DFT results

* CeCuRaS3 in #63: r2SCAN+rVV10 formation energy -1.93 eV per atom